Calculated properties

Calculations on RhLaN (P42/mmc) with r2SCAN yield a ħω_p of 3.98 eV, a Fermi-surface rms average of vF of 6.09 ×10⁵ m/s, an electrical resistivity times electron MFP of 19.5 ×10⁻¹⁶ Ω m², a lowest plasma frequency ωp of 0.65 eV, a plasma frequency along the direction where it is highest of 4.85 eV and a ρ0λ along the best axis of 13.2 ×10⁻¹⁶ Ω m².

With r2SCAN, we obtain for NiMgAs (R-3m) a ħω_p of 4.29 eV, a Fermi-surface rms average of vF of 5.01 ×10⁵ m/s, an electrical resistivity times electron MFP of 14.3 ×10⁻¹⁶ Ω m², a lowest plasma frequency ωp of 4.14 eV, a plasma frequency along the direction where it is highest of 4.36 eV and a ρ0λ along the best axis of 14.1 ×10⁻¹⁶ Ω m².

Calculations on Al3AgY4 (P4/mmm) with r2SCAN yield a ħω_p of 2.86 eV, a Fermi-surface rms average of vF of 3.68 ×10⁵ m/s, an electrical resistivity times electron MFP of 24.9 ×10⁻¹⁶ Ω m², a lowest plasma frequency ωp of 2.50 eV, a plasma frequency along the direction where it is highest of 3.03 eV and a ρ0λ along the best axis of 21.0 ×10⁻¹⁶ Ω m².

Calculations on Hf4SiTe5 (C2/m) with r2SCAN+rVV10 yield a ħω_p of 2.78 eV, a Fermi-surface rms average of vF of 4.40 ×10⁵ m/s, an electrical resistivity times electron MFP of 30.6 ×10⁻¹⁶ Ω m², a lowest plasma frequency ωp of 1.67 eV, a plasma frequency along the direction where it is highest of 3.70 eV and a ρ0λ along the best axis of 19.1 ×10⁻¹⁶ Ω m².

With r2SCAN, we obtain for Co3Y2 (Cmce) a ħω_p of 1.74 eV, a Fermi-surface rms average of vF of 1.68 ×10⁵ m/s, an electrical resistivity times electron MFP of 30.4 ×10⁻¹⁶ Ω m², a lowest plasma frequency ωp of 1.24 eV, a plasma frequency along the direction where it is highest of 2.25 eV and a ρ0λ along the best axis of 18.1 ×10⁻¹⁶ Ω m².

With r2SCAN, we obtain for Zn3RhSr (P4/nmm) a ħω_p of 4.23 eV, a Fermi-surface rms average of vF of 5.76 ×10⁵ m/s, an electrical resistivity times electron MFP of 16.7 ×10⁻¹⁶ Ω m², a lowest plasma frequency ωp of 4.04 eV, a plasma frequency along the direction where it is highest of 4.32 eV and a ρ0λ along the best axis of 16.3 ×10⁻¹⁶ Ω m².

With r2SCAN, we obtain for Zn3PtSc6 (P21/m) a ħω_p of 1.54 eV, a Fermi-surface rms average of vF of 1.63 ×10⁵ m/s, an electrical resistivity times electron MFP of 37.3 ×10⁻¹⁶ Ω m², a lowest plasma frequency ωp of 1.36 eV, a plasma frequency along the direction where it is highest of 1.67 eV and a ρ0λ along the best axis of 31.2 ×10⁻¹⁶ Ω m².

With r2SCAN, we obtain for Au5Mg4Sr (P4/mmm) a ħω_p of 6.72 eV, a Fermi-surface rms average of vF of 9.85 ×10⁵ m/s, an electrical resistivity times electron MFP of 11.7 ×10⁻¹⁶ Ω m², a lowest plasma frequency ωp of 4.64 eV, a plasma frequency along the direction where it is highest of 7.55 eV and a ρ0λ along the best axis of 9.57 ×10⁻¹⁶ Ω m².

Calculations on ScCu3Zn6 (P21/c) with r2SCAN yield a ħω_p of 4.63 eV, a Fermi-surface rms average of vF of 5.80 ×10⁵ m/s, an electrical resistivity times electron MFP of 14.2 ×10⁻¹⁶ Ω m², a lowest plasma frequency ωp of 4.28 eV, a plasma frequency along the direction where it is highest of 5.02 eV and a ρ0λ along the best axis of 12.5 ×10⁻¹⁶ Ω m².

Calculations on Hf2PTe (P63/mmc) with r2SCAN yield a ħω_p of 4.15 eV, a Fermi-surface rms average of vF of 6.40 ×10⁵ m/s, an electrical resistivity times electron MFP of 18.7 ×10⁻¹⁶ Ω m², a lowest plasma frequency ωp of 2.85 eV, a plasma frequency along the direction where it is highest of 4.66 eV and a ρ0λ along the best axis of 15.0 ×10⁻¹⁶ Ω m².

With r2SCAN, we obtain for Sn3CuPd4Ba2 (P-4m2) a ħω_p of 4.34 eV, a Fermi-surface rms average of vF of 5.78 ×10⁵ m/s, an electrical resistivity times electron MFP of 15.4 ×10⁻¹⁶ Ω m², a lowest plasma frequency ωp of 2.98 eV, a plasma frequency along the direction where it is highest of 4.88 eV and a ρ0λ along the best axis of 12.1 ×10⁻¹⁶ Ω m².

With r2SCAN, we obtain for ZnWTi2 (P4/mmm) a ħω_p of 4.48 eV, a Fermi-surface rms average of vF of 3.49 ×10⁵ m/s, an electrical resistivity times electron MFP of 9.07 ×10⁻¹⁶ Ω m², a lowest plasma frequency ωp of 3.81 eV, a plasma frequency along the direction where it is highest of 5.59 eV and a ρ0λ along the best axis of 5.92 ×10⁻¹⁶ Ω m².